| crystal | space group | theory | lowest mode Grüneisen parameter among Γ-point phonons above 50 cm⁻¹ | Grüneisen parameter γ of the highest Γ-point mode | pressure derivative of the highest zone-centre vibrational frequency [cm⁻¹ per GPa] | highest Γ-point phonon frequency without LO–TO splitting [cm-1] | pressure derivative of the highest Raman-active phonon frequency [cm⁻¹ per GPa] | B (hydrostatic compression) [GPa] |
|---|---|---|---|---|---|---|---|---|
| Y2Ni4ZnSi3 | No. 115 | r2SCAN meta-GGA | 1.51 | 2.06 | 5.31 | 366 | 5.31 | 142 |